Calculated properties

[DFT (PBEsol)] AlZn2SbO6 [R3, #146] (remark: without LO-TO splitting): highest-frequency Γ mode without LO–TO splitting = 715 cm⁻¹
[DFT (r2SCAN)] LiSrMgSn2 [I-4m2, #119]: density of states at the Fermi level = 0.24 per eV per atom
[r2SCAN+rVV10] RbMnAuTe2 [Cmme, #67]: effective mass of electrons = 0.69 m0
[DFT (r2SCAN)] Ga2AlAsSe3 [P1, #1]: enthalpy of formation = -0.69 eV atom⁻¹
[PET-OMat-S (machine-learned potential)] Ag3Cu3Pt [Cmcm, #63], +1% (100) biaxial strain, out-of-plane dimension fixed: energy relative to the unstrained structure = 2.371 meV per atom, mean biaxial stress (tension positive) = 2.474 GPa
[DFT (r2SCAN)] Ba3SeO6 [R-3, #148]: mean phonon frequency ⟨ω⟩ for Ba atoms = 102 cm⁻¹, mean phonon frequency ⟨ω⟩ for Se atoms = 317 cm⁻¹, mean phonon frequency ⟨ω⟩ for O atoms = 390 cm⁻¹
[r2SCAN+rVV10] Y4SnTe3 [I4/mmm]: electron occupation of the 5s subshell per tellurium atom = 1.6, occupied Te 5s band center relative to the Fermi level = -12.82 eV, electron occupation of the 5p subshell per tellurium atom = 4.5, occupied Te 5p band center relative to the Fermi level = -4.50 eV
[DFT (r2SCAN)] MgZnSi2As4 [I-4, #82], for T = 600 K: frequency at 50% cumulative lattice thermal conductivity for 100 nm grains = 61 cm⁻¹, frequency at 90% cumulative lattice thermal conductivity for 100 nm grains = 145 cm⁻¹
[DFT (r2SCAN)] FeNi3Al4 [P4/mmm, #123]: electron occupation of the 3d subshell per iron atom = 6.9, occupied Fe 3d band center relative to the Fermi level = -2.51 eV, electron occupation of the 3d subshell per nickel atom = 9.0, occupied Ni 3d band center relative to the Fermi level = -2.45 eV, electron occupation of the 3p subshell per aluminum atom = 2.4, occupied Al 3p band center relative to the Fermi level = -4.49 eV
[DFT (r2SCAN)] KPb2NpO6 [C2/m, #12]: hull distance = 82 meV per atom, E_coh per atom = 4.83 eV atom⁻¹, volumetric mass density = 7.20 g cm⁻³, formation energy per atom including spin-orbit coupling = -2.021 eV atom⁻¹
[DFT (r2SCAN)] Zn2PbAs2 [P-3m1, #164]: intraband plasma frequency = 1.28 eV, √⟨v_F²⟩ = 5.16 ×10⁵ m/s, product of resistivity and mean free path = 165 ×10⁻¹⁶ Ω m², lowest plasma frequency ω_p = 1.18 eV, ω_p,max = 1.47 eV, product of bulk resistivity and mean free path (ρ_0λ) along the optimal axis = 128 ×10⁻¹⁶ Ω m²
[HSE06 with spin–orbit coupling] Ba2HfTiO6 [P4mm, #99], electrons as charge carriers: max. power factor/τ (Seebeck magnitude ≥ 100 μV/K, T = 600 K) = 20 ×10¹⁰ W/(m K² s)
[G0W0 from r2SCAN] Li2B4O7 [I4_1cd, #110], start: r²SCAN: G0W0-corrected r2SCAN minimum direct band gap = 9.50 eV, lowest direct bandgap relative to the fundamental bandgap (one-shot GW from r2SCAN) = 0.08 eV [experiment: optical gap = 7.3 eV (absorption edge)]
[DFT (r2SCAN)] FePd5 [Cmmm, #65], (110)-oriented surface, outermost layer Pd, subsurface Fe and, on the other side, outermost layer Pd, subsurface Pd and Pd: average surface energy = 1.90 J m⁻², directionally averaged mean tensile surface stress f = 1.8 N/m
[hybrid DFT (HSE06)] Rb2CaZn2Se3S [Cm]: effective mass of electrons = 0.25 m0
[DFT (r2SCAN)] CaSO4 [I4_1/a, #88]: hull distance = 51 meV per atom, E_coh per atom = 5.07 eV atom⁻¹, volumetric mass density = 3.31 g cm⁻³ [experiment: CaSO4 (Cmcm): cohesive energy = 2887.8 kJ/mol (298 K, standard enthalpy of atomisation); CaSO4 (anhydrite, Cmcm): density = 2.93 g/cm³]
[hybrid DFT (HSE06)] FrFeSe2 [C2/c, #15]: calculated lowest direct bandgap = 2.45 eV, calculated E_g^SOC = 2.15 eV
[hybrid DFT (HSE06)] Zr2TiO6 [P42/mnm], (001) surface, 14.1 Å film: mean nearest-neighbor separation = 1.954 Å, slab thickness between the outermost nuclei = 12.49 Å, shortest interatomic contact = 1.843 Å
[DFT (r2SCAN)] BaAg2S2 [I4_1/amd, #141]: r²SCAN energy gap without spin-orbit interaction = 2.42 eV
[hybrid DFT (HSE06)] HfV2Ni4As4 [Pm, #6]: calculated band gap E_g = 0.00 eV
[PBEsol+DMFT at 600 K] Li3La2V4O12 [P42/mmc], double counting: following, bands: pbesol, kelvin: 600: minimum of the magnetic-ion character at the VBM and at the CBM (DMFT, 0 if gapless or if the gap is set by a wide band) = 0.00 %
[DFT (r2SCAN)] Na4U3MoN8 [R-3m, #166]: hull distance = 69 meV per atom, E_coh per atom = 5.07 eV atom⁻¹, volumetric mass density = 7.50 g cm⁻³, formation energy per atom including spin-orbit coupling = -1.070 eV atom⁻¹
[hybrid DFT (HSE06)] CdZnSe2 [P-4m2, #115], Li atom occupying a Zn lattice site: (0/−) acceptor level above the valence band = 0.08 eV, (0/−) acceptor level below the conduction band = 1.76 eV
[DFT (r2SCAN)] ScTiIn [Cmcm, #63]: net magnetization = 0.00 μ_B/atom
[DFT (r2SCAN)] TaPd8Al2 [C2/m, #12]: nearest-neighbour bond length d(Pd–Al) = 2.51 Å, nearest-neighbour bond length d(Ta–Pd) = 2.64 Å
[r2SCANh] Cs2W3O9(TeO3) [P6_3, #173]: bulk modulus = 58 GPa
[DFT (r2SCAN)] AuGaSn [P-1, #2]: atomic volume = 21.7 Å³/atom
[r2SCAN+rVV10] Nd2RuAl3 [P63/mmc], (21-30) surface: surface energy = 1.50 J m⁻²
[r2SCAN shifted to the HSE06 gap] La2O3 [R-3, #148]: threshold energy for direct absorption of 1 per micrometer = 5.50 eV, calculated absorption onset energy minus bandgap = 0.55 eV, threshold energy for direct absorption of 10 per micrometer = 5.65 eV, optical absorption coefficient for vertical transitions at a wavelength of 589 nm = 0.00 per μm, ideal solar cell efficiency for a 0.5 μm thick absorber with direct absorption only = 0.0 %
[DFT (r2SCAN)] LaY2P3 [P-3m1, #164]: elastic modulus c11 = 155 GPa, elastic modulus c12 = 42.5 GPa, elastic modulus c13 = 54.6 GPa, elastic modulus c33 = 147 GPa, elastic modulus c44 = 68.9 GPa, elastic modulus c14 = 16.7 GPa
[DFT-LDA] BaSrCl4 [P4/mmm, #123], 1:1 superlattice (remark: doubtful): hole effective mass m_h* harmonically averaged over directions = 0.980 m0
[DFT (r2SCAN)] Ni2PdSe4 [P-1, #2]: V_zz(Ni) = -5.40 ×10²¹ V/m², EFG asymmetry parameter η at the Ni site = 0.56, modulus of the nickel nuclear quadrupole coupling e²Qq/h = 21.1 MHz, Ni NQR frequency ν_NQR (highest line) = 11.1 MHz